First-principles data

Ag4 Ba1 Zn2 (space group I4/mmm, #139) / DFT (r2SCAN) / elastic constant (C11) 91.7 GPa / elastic constant (C12) 61.3 GPa / elastic constant (C13) 39.8 GPa / elastic constant (C33) 118 GPa / elastic constant (C44) 18.4 GPa / elastic constant (C66) 9.7 GPa